Sc4As3Se (space group #221)
functional: r2SCAN meta-GGA
remark: metallic, and in good metals electrons carry most of the heat
electronic heat conductivity λe at room temperature by the Wiedemann–Franz–Lorenz law: 40 W/m·K
K/G: 1.45
longitudinal speed of sound: 6.01 km/s
speed of sound (transverse waves): 3.60 km/s
average sound velocity: 3.99 km/s
ΘD: 434 K
glass limit of κ_lat: 0.98 W/m·K

Ca2HfO4 (space group Pbam), Pm on Ca's site, in the growth that favours it most
functional: r2SCAN with HSE06 band edges
remark: further charges may be stable
formation energy with the Fermi level at midgap: -1.60 eV

Al3O3N (space group R-3m), interstitial N, in the growth that favours it most
functional: r2SCAN with HSE06 band edges
remark: further charges may be stable
formation energy with the Fermi level at midgap: 6.13 eV

HgUBr6 (mercury uranium bromide) (space group #2)
functional: r2SCAN+U
conduction-band effective mass: 24.00 m0

Mg6PdO8 (magnesium palladium oxide) (space group #225)
functional: r2SCAN meta-GGA
electronic dielectric constant: 3.61
ionic contribution to the dielectric constant: 5.17
refr. index: 1.90
Δn: 0.000
sub-gap reflectivity R: 0.096
optical polarizability: 16.6 Å³ per formula unit

MgSnBr6 (magnesium tin bromide) (space group #148), +3% biaxial strain in (0001), no Poisson relaxation
functional: DFT (PBEsol)
strain-induced change in total energy: 6.323 meV atom⁻¹
mean in-plane stress σ∥ (positive = tensile): 1.073 GPa

HfTi4Ni (space group P4/mmm)
functional: r2SCAN meta-GGA
volume-normalized absorption cross section of a small nanosphere in water (400–700 nm): 16 μm²/μm³
volume-normalized absorption cross section of a small nanosphere in water (700–1350 nm): 4.0 μm²/μm³

AgAsO3 (space group #12)
functional: r2SCAN meta-GGA
conduction-band effective mass: 0.30 m0

a-HfO2/Ni3Zr interface
functional: r2SCAN meta-GGA
remark: a learned potential made the glass
vacuum WF of the gate electrode with the dielectric removed: 3.715 eV
work of separation W_sep without relaxation: 3.140 J/m²

Cs2SnTe2Se (space group #12)
functional: r2SCAN+rVV10
bulk modulus K: 11 GPa

hexagonal LaH3O3
functional: HSE06 hybrid DFT
computed lowest direct bandgap: 5.371 eV

melilite-type Y2Be2GeO7, (201) slab, top layer 2 O, then O, from the bulk band edges
functional: r2SCAN meta-GGA
CBM depth below vacuum: 1.45 eV